Computed values

LaVO3 (lanthanum vanadite) [Pm-3m] / PBEsol+U / volume of the conventional unit cell (5 atoms): 56.66 Å³
Na2SnO2 (sodium stannite) [P2_12_12_1] / PBEsol / conventional cell volume: 327.0 Å³ / number of formula units Z: 4 / volume per atom: 16.35 Å³
Al1 Ga2 Sb3 [Imm2] / PBE / unit cell volume: 359.5 Å³ / number of formula units Z: 2
In4PAs2Sb [R3m] / LDA / unit cell volume (hexagonal axes): 675.4 Å³ / number of formula units Z: 3 / volume per atom: 28.14 Å³
MgSiN2 (magnesium silicon nitride) [R3m] / LDA / unit cell volume (hexagonal axes, 12 atoms): 126.8 Å³ / volume per atom: 10.57 Å³
Al8 As1 P3 Sb4 [R3m] / PBEsol / volume of the unit cell (hexagonal axes, 48 atoms): 1199 Å³
Mg5 S6 Zn1 [P31m] / PET-OMat-S (machine-learned potential) / unit cell volume (Z = 1): 271.3 Å³ / volume per atom: 22.61 Å³
CsGeBiI6 [P312] / MACE-MPA-0 (machine-learned potential) / volume of the conventional unit cell: 479.5 Å³ / number of atoms in the cell: 9
Mg2SeS [P-4m2] / SevenNet-l3i5 (machine-learned potential) / unit cell volume (4 atoms): 99.94 Å³
RuCo3Ni2 [P3m1] / PET-OMat-S (machine-learned potential) / unit cell volume (Z = 1): 68.80 Å³
Sc2ZnAl [Cmmm] / r2SCAN+SOC / conventional cell volume: 150.8 Å³ / number of atoms in the cell: 8
alpha-zirconium monosilicide [Pnma] / PBEsol / cell volume (8 atoms): 138.5 Å³
Al4 As1 Ga2 Sb5 [R3] / LDA / conventional cell volume (hexagonal axes, 36 atoms): 971.9 Å³
Hf2 Mo1 Ru1 [P4/mmm] / SevenNet-l3i5 (machine-learned potential) / unit-cell volume: 70.96 Å³ / number of formula units Z: 1
NaGeO6I [P312] / HSE06 / volume of the conventional unit cell (Z = 1): 113.7 Å³ / volume per atom: 12.64 Å³
Ga1 Mn2 V1 [Fm-3m] / r²SCAN / unit cell volume: 221.6 Å³ / number of atoms in the cell: 16